First-principles data

orthorhombic Nb₂S₅ in Pmm2 by MACE-MPA-0 (machine-learned potential) -> volume of the conventional unit cell 321.2 Å³, number of formula units Z 2, volume per atom 22.94 Å³
hexagonal OsO₃ in P6/mmm by r2SCAN meta-GGA -> volume of the conventional unit cell (Z = 3) 169.2 Å³
A15 V₃Ge in Pm3̄n by GGA-PBE -> volume of the conventional unit cell 108.7 Å³, number of formula units Z 2
orthorhombic InAl₅P₆ in C222 by PET-OMAD-S (machine-learned potential) -> volume of the conventional unit cell 508.5 Å³, number of formula units Z 2, volume per atom 21.19 Å³
monoclinic Ba₃Pb₂SnS₆ in C2 by GAM -> volume of the conventional unit cell (Z = 2) 766.7 Å³
monoclinic Fe₂VS₄ in Cc by r2SCAN+rVV10 -> volume of the conventional unit cell (28 atoms) 463.1 Å³
tetragonal NaCuZnTe₂ in I4̄m2 by r2SCAN meta-GGA -> volume of the conventional unit cell 254.1 Å³, number of atoms in the cell 10
monoclinic ZnCd₃S₂Se₂ in Cm by Stillinger-Weber (force field) -> volume of the conventional unit cell (16 atoms) 399.2 Å³
rhombohedral CdZnSe₂ in R3m by MACE-MPA-0 (machine-learned potential) -> volume of the conventional unit cell (hexagonal axes) 322.2 Å³, number of formula units Z 3
trigonal Sr₃Fe₂OsO₉ in P3̄m1 by r2SCAN+U -> volume of the conventional unit cell 183.3 Å³, number of formula units Z 1, volume per atom 12.22 Å³
monoclinic Zr₂As₃PS₁₂ in Pm by r2SCAN+D3(BJ) -> volume of the conventional unit cell (18 atoms) 462.9 Å³
orthorhombic KB₃H₈ in Cmcm by r2SCAN meta-GGA -> volume of the conventional unit cell (Z = 4) 464.6 Å³, volume per atom 9.680 Å³